| formula | symmetry | system | method | remark | result |
|---|---|---|---|---|---|
| Ca2Mg5Si8O22F2 | C2/m | holes | r²SCAN+SOC | - | (PF/τ)_max (300 K) 7.1 ×10¹⁰ W/(m K² s); (PF/τ)_max (600 K) 8.8 ×10¹⁰ W/(m K² s); (PF/τ)_max (900 K) 9.5 ×10¹⁰ W/(m K² s) |
| SrYO(BO3) | Pnma | holes | r²SCAN+SOC | - | (PF/τ)_max (300 K) 12 ×10¹⁰ W/(m K² s); (PF/τ)_max (600 K) 17 ×10¹⁰ W/(m K² s) |
| rhombohedral TlHoS2 | R-3m | electrons | r²SCAN+SOC | - | (PF/τ)_max (300 K) 15 ×10¹⁰ W/(m K² s); (PF/τ)_max (600 K) 40 ×10¹⁰ W/(m K² s); (PF/τ)_max (900 K) 69 ×10¹⁰ W/(m K² s) |
| tetragonal Zn3WN4 | I-42m | electrons | HSE06+SOC | - | (PF/τ)_max (300 K) 8.6 ×10¹⁰ W/(m K² s); (PF/τ)_max (600 K) 26 ×10¹⁰ W/(m K² s); (PF/τ)_max (900 K) 43 ×10¹⁰ W/(m K² s) |
| triclinic BaAu2SiSe3S | P1 | electrons | HSE06+SOC | - | maximum power factor per unit relaxation time (PF/τ) for Seebeck magnitudes ≥ 100 μV/K at 300 K 2.3 ×10¹⁰ W/(m K² s); maximum power factor per unit relaxation time (PF/τ) for Seebeck magnitudes ≥ 100 μV/K at 600 K 7.9 ×10¹⁰ W/(m K² s); maximum power factor per unit relaxation time (PF/τ) for Seebeck magnitudes ≥ 100 μV/K at 900 K 20 ×10¹⁰ W/(m K² s) |
| monoclinic BiCdO2Cl | P2_1/m | electrons | HSE06+SOC | - | (PF/τ)_max (300 K) 6.0 ×10¹⁰ W/(m K² s); (PF/τ)_max (600 K) 18 ×10¹⁰ W/(m K² s); (PF/τ)_max (900 K) 30 ×10¹⁰ W/(m K² s) |
| orthorhombic ZnGaSnSb3 | Imm2 | holes | r²SCAN+SOC | The undoped crystal's own electrons and holes change the coefficient by 10 μV/K or more up to 10¹⁹ per cm³ at 300 K, up to 10²⁰ at 600 K and up to 10²⁰ at 900 K, and the second set's often at heavier doping and lower temperature too. Those values, of which some even have their sign reversed, hang on the gap, and on giving electrons and holes the same relaxation time. r2SCAN can close a real gap | maximum power factor per unit relaxation time (PF/τ) for Seebeck magnitudes ≥ 100 μV/K at 300 K 3.4 ×10¹⁰ W/(m K² s); maximum power factor per unit relaxation time (PF/τ) for Seebeck magnitudes ≥ 100 μV/K at 600 K 14 ×10¹⁰ W/(m K² s); maximum power factor per unit relaxation time (PF/τ) for Seebeck magnitudes ≥ 100 μV/K at 900 K 30 ×10¹⁰ W/(m K² s) |
| orthorhombic BaLaCuO3 | Cmcm | electrons | r²SCAN+SOC | - | (PF/τ)_max (300 K) 9.6 ×10¹⁰ W/(m K² s); (PF/τ)_max (600 K) 18 ×10¹⁰ W/(m K² s); (PF/τ)_max (900 K) 26 ×10¹⁰ W/(m K² s) |
| Ag2GeTe3 | Cc | holes | r²SCAN+SOC | The undoped crystal's own electrons and holes change the coefficient by 10 μV/K or more up to 10¹⁹ per cm³ at 300 K, up to 10¹⁹ at 600 K and up to 10²⁰ at 900 K, and the second set's often at heavier doping and lower temperature too. Those values, of which some even have their sign reversed, hang on the gap, and on giving electrons and holes the same relaxation time. r2SCAN usually makes a gap too narrow. HSE06 gives these bands a gap of 0.27 eV | (PF/τ)_max (300 K) 5.8 ×10¹⁰ W/(m K² s); (PF/τ)_max (600 K) 18 ×10¹⁰ W/(m K² s); (PF/τ)_max (900 K) 26 ×10¹⁰ W/(m K² s) |
| orthorhombic BaLaCuSe3 | Cmcm | electrons | r²SCAN+SOC | - | (PF/τ)_max (300 K) 3.7 ×10¹⁰ W/(m K² s); (PF/τ)_max (600 K) 10 ×10¹⁰ W/(m K² s); (PF/τ)_max (900 K) 18 ×10¹⁰ W/(m K² s) |
| monoclinic Zr3Sn2S8 | C2/m | electrons | HSE06+SOC | - | maximum power factor per unit relaxation time (PF/τ) for Seebeck magnitudes ≥ 100 μV/K at 300 K 5.4 ×10¹⁰ W/(m K² s) |
| rhombohedral AuSiP | R3m | electrons | r²SCAN+SOC | The undoped crystal's own electrons and holes change the coefficient by 10 μV/K or more up to 10¹⁸ per cm³ at 900 K, and the second set's often at heavier doping and lower temperature too. Those values hang on the gap, and on giving electrons and holes the same relaxation time. r2SCAN usually makes a gap too narrow. HSE06 gives these bands a gap of 1.34 eV | (PF/τ)_max (300 K) 9.5 ×10¹⁰ W/(m K² s); (PF/τ)_max (600 K) 29 ×10¹⁰ W/(m K² s); (PF/τ)_max (900 K) 55 ×10¹⁰ W/(m K² s) |